Crystal & Symmetry & Method & Remark & Result \\
\hline
trigonal InVF6 & No. 163 & r2SCAN+U & - & unit cell volume 210.1 Å³; number of formula units Z 2 \\
tetragonal MgHF & No. 129 & SevenNet-l3i5 (machine-learned potential) & - & cell volume 57.51 Å³; number of formula units Z 2 \\
CoMnMoO6 & P-421m & r2SCAN+rVV10 & - & volume of the unit cell (Z = 2) 181.6 Å³ \\
rhombohedral SiPH6Br & No. 146 & r2SCAN+D4 & - & unit cell volume (hexagonal axes) 455.0 Å³; number of formula units Z 3 \\
tetragonal LuEuAu2In & No. 136 & PBE+U & - & unit cell volume (Z = 4) 492.8 Å³ \\
monoclinic Co5Ga & No. 12 & r²SCAN & - & volume of the unit cell 135.5 Å³; number of atoms in the cell 12; volume per atom 11.29 Å³ \\
tetragonal Ba2CdZnTe4 & No. 121 & r2SCAN+rVV10 & - & volume of the unit cell 517.0 Å³; number of formula units Z 2 \\
orthorhombic FrLi2H3 & No. 63 & r²SCAN & - & conventional cell volume 456.7 Å³; number of atoms in the cell 24 \\
tetragonal cobalt dioxide & No. 122 & r2SCAN+U & - & unit cell volume (Z = 4) 229.7 Å³; volume per atom 19.14 Å³ \\
monoclinic VMn4Zn10 & No. 12 & r²SCAN & - & volume of the unit cell 428.4 Å³; number of atoms in the cell 30 \\
Sc2Re3Os & P63/mmc & r²SCAN & - & unit cell volume 203.4 Å³; number of atoms in the cell 12 \\
Zr3Ir6Fe2Co & C2/m & HSE & doubtful: the cell isn't fully relaxed & unit cell volume 370.2 Å³; number of atoms in the cell 24; volume per atom 15.42 Å³ \\
orthorhombic IrAg3 & No. 65 & GGA-PBEsol & - & cell volume (Z = 2) 126.3 Å³; volume per atom 15.78 Å³ \\
tetragonal VFe2Co & No. 123 & MACE-MPA-0 (machine-learned potential) & - & volume of the unit cell (4 atoms) 47.49 Å³ \\
Rb2KThF8 & I-4m2 & r²SCAN & - & unit cell volume (Z = 2) 471.8 Å³ \\
trigonal CdZnO2 & No. 156 & GGA-PBEsol & - & conventional cell volume 55.75 Å³; number of formula units Z 1; volume per atom 13.94 Å³ \\
tetragonal ordered Ge0.5Si0.5O2 & No. 82 & r²SCAN & - & cell volume (12 atoms) 182.8 Å³ \\
monoclinic AgCdAlS3 & No. 8 & r²SCAN & - & cell volume 271.2 Å³; number of formula units Z 2; volume per atom 22.60 Å³ \\
SnGe & F-43m & PBEsol+SOC & - & volume of the unit cell 230.5 Å³; number of formula units Z 4; volume per atom 28.82 Å³ \\
Ba2Cu2S3 & C2/m & r²SCAN & - & volume of the conventional unit cell 362.2 Å³; number of atoms in the cell 14; volume per atom 25.87 Å³ \\
rhombohedral BaCuZnIn & No. 160 & GGA-PBEsol & - & volume of the conventional unit cell (hexagonal axes, Z = 3) 302.4 Å³; volume per atom 25.20 Å³ \\
Ra2BaZrO5 & P4/nmm & r²SCAN & - & unit cell volume (Z = 2) 340.2 Å³ \\
SmBiW2O9 & Pnma & BLYP & - & cell volume V 788.3 Å³; number of formula units Z 4 \\
monoclinic tin & No. 12 & r²SCAN & - & cell volume (24 atoms) 819.6 Å³; volume per atom 34.15 Å³ \\
Mg2HfTiN4 & P2/m & GGA-PBEsol & - & cell volume 83.50 Å³; number of formula units Z 1 \\
hexagonal NaGaSeTe & No. 187 & LDA & - & unit cell volume (8 atoms) 232.1 Å³; volume per atom 29.02 Å³ \\
tetragonal TiW & No. 139 & GGA-PBEsol & - & cell volume V (16 atoms) 252.1 Å³ \\
tetragonal YCrRh6 & No. 123 & GGA-PBEsol & - & volume of the conventional unit cell (Z = 1) 115.1 Å³ \\
NbPtZn & P-6m2 & r²SCAN & - & cell volume V (Z = 1) 46.09 Å³; volume per atom 15.36 Å³ \\
rhombohedral HfPd4Al3 & No. 166 & r²SCAN & - & unit cell volume (hexagonal axes, Z = 3) 367.0 Å³ \\
orthorhombic LiYZn4 & No. 65 & GGA-PBEsol & - & cell volume V 195.5 Å³; number of formula units Z 2; volume per atom 16.29 Å³ \\
NiHg2 & P4/mmm & r²SCAN & - & volume of the conventional unit cell 58.17 Å³; number of atoms in the cell 3; volume per atom 19.39 Å³ \\